* PaK2Po3 in #12: r²SCAN+rVV10 size of the spin moment per protactinium atom with spin-orbit interaction included 1.04 Bohr magnetons
* PdRhBaSb2 in #129, (100) facet, t_film = 7.0 Å: PBEsol+DMFT max. long-lived d moment (PM state) 0.081 Bohr magnetons, instantaneous d-shell moment (maximum over sites) 1.159 Bohr magnetons, quasiparticle mass renormalization 1.051